DFT results

| Formula | Symmetry | Theory | Remark | Result |
|---|---|---|---|---|
| AlMoO4 | C2/m | r2SCAN+D4 | - | unit cell volume (Z = 4) 234.5 Å³ |
| hcp iron | - | revTPSS | - | volume of the conventional unit cell (2 atoms) 19.66 Å³; volume per atom 9.829 Å³ |
| ordered Cs$_{0.5}$K$_{0.5}$ZnP | P-3m1 | HSE06 | - | cell volume 160.2 Å³; number of atoms in the cell 6 |
| PdAgS$_{4}$ | P2/c | r2SCAN | - | cell volume (12 atoms) 239.6 Å³ |
| CsCaBiBr$_{6}$ | P-31c | PET-OMAD-S (machine-learned potential) | - | unit cell volume 752.4 Å³; number of formula units Z 2 |
| tetragonal BiOI | P4/nmm | optB88-vdW | - | conventional cell volume 153.3 Å³; number of formula units Z 2 |
| Ta$_{6}$O | C2/m | r2SCAN | - | volume of the unit cell (14 atoms) 227.8 Å³ |
| Rb$_{2}$NaTeH | P4/mmm | LDA | - | volume of the unit cell 142.9 Å³; number of formula units Z 1 |
| Sc2MoS | R-3m | HSE06 | - | volume of the unit cell (hexagonal axes) 224.3 Å³; number of formula units Z 3 |
| tetragonal silicon disulfide | I-42d | PBE | - | unit-cell volume (Z = 4) 275.6 Å³ |
| In$_{3}$AlAs$_{2}$Sb$_{2}$ | Pmm2 | LDA | - | volume of the conventional unit cell 233.5 Å³; number of formula units Z 1 |
| Sb$_{2}$SnSe$_{5}$ | P1 | SCAN+rVV10 | - | cell volume 265.6 Å³; number of formula units Z 1 |
| VMo$_{3}$ | Fm-3m | PBEsol | - | volume of the unit cell (Z = 4) 235.3 Å³ |
| ZrSiO$_{4}$ (zirconium silicate) | P-4m2 | PBEsol | - | unit cell volume (6 atoms) 60.08 Å³; volume per atom 10.01 Å³ |
| Sr$_{2}$NiSi | Pmmn | r2SCAN | - | unit-cell volume (8 atoms) 215.1 Å³; volume per atom 26.89 Å³ |
| PbGeO$_{2}$ | P4mm | LDA | - | unit cell volume 61.40 Å³; number of atoms in the cell 4 |
| Pd$_{2}$PtCo$_{3}$O$_{6}$ | C2/m | PBEsol | - | volume of the conventional unit cell (Z = 2) 242.0 Å³ |
| HfNb$_{2}$B$_{4}$ | Immm | PET-OMat-S (machine-learned potential) | - | unit-cell volume 152.1 Å³; number of formula units Z 2 |
| In$_{3}$NAs$_{2}$ | P3m1 | MACE-MPA-0 (machine-learned potential) | - | volume of the unit cell 148.1 Å³; number of formula units Z 1 |
| InSb (indium antimonide) | Pmmn | PET-MAD-S 1.6 (machine-learned potential) | doubtful | unit-cell volume (4 atoms) 112.3 Å³ |
| InAl$_{2}$BP$_{4}$ | P3m1 | r2SCAN | - | cell volume V 156.4 Å³; number of formula units Z 1 |
| Rb2PbCdBr6 | P4/mmm | PBEsol | - | cell volume V (Z = 1) 366.1 Å³ |
| NiCoB$_{2}$ | Pmn2$_{1}$ | PBE | - | volume of the conventional unit cell (Z = 2) 63.46 Å³; volume per atom 7.933 Å³ |
| AlGa$_{2}$B$_{3}$N$_{3}$As$_{3}$ | P-62m | PBEsol+D3(BJ) | - | cell volume V 180.5 Å³; number of atoms in the cell 12 |